Computed values

compound	symmetry	theory	result
tetragonal CsRb(SH)(SeH)	P4, no. 75	r2SCAN+rVV10	cell volume V (24 atoms) 595.7 Å³
monoclinic HfSi₂N₄	Pm, no. 6	PET-OMat-S+D3(BJ) (machine-learned potential)	conventional cell volume 170.4 Å³; number of formula units Z 2
hexagonal LiHgSn	P6₃/mmc, no. 194	DFT-PBE	cell volume (6 atoms) 140.0 Å³
Mn5Ga3Al2	C2/m	MACE-MPA-0 (machine-learned potential)	conventional cell volume (20 atoms) 272.0 Å³; volume per atom 13.60 Å³
cubic NiCu₄Sn	F4̄3m, no. 216	PET-OMat-S (machine-learned potential)	conventional cell volume (Z = 4) 323.4 Å³
cubic FeRhF₆	Fm3̄m, no. 225	DFT (r2SCAN)	unit cell volume 469.4 Å³; number of atoms in the cell 32; volume per atom 14.67 Å³
monoclinic Ba₂PbZr₃O₉	C2, no. 5	DFT (r2SCAN)	unit cell volume 445.0 Å³; number of formula units Z 2
triclinic Li₃TcO₅	P1̄, no. 2	DFT (r2SCAN)	unit cell volume (Z = 2) 169.6 Å³
tetragonal Pb₂SSe	P4/nmm, no. 129	DFT (LDA)	conventional cell volume 214.8 Å³; number of formula units Z 2
tetragonal Ta₃NbSn₈	P422, no. 89	hybrid DFT (HSE06)	cell volume V 265.6 Å³; number of atoms in the cell 12
Heusler Co₂MnGa	Fm3̄m, no. 225	DFT (LDA)	conventional cell volume (Z = 4) 173.1 Å³; volume per atom 10.82 Å³
rhombohedral MgFe₆Ge₄	R3̄m, no. 166	MACE-MPA-0 (machine-learned potential)	volume of the unit cell (hexagonal axes, Z = 3) 439.6 Å³; volume per atom 13.32 Å³